1. BaSrBi (space group F-43m): r2SCAN+rVV10 volume of the conventional unit cell (Z = 4) 538.7 Å³
2. Ga2SiSe (space group Pmm2): MACE-MPA-0 (machine-learned potential) volume of the conventional unit cell 95.24 Å³, number of atoms in the cell 4, volume per atom 23.81 Å³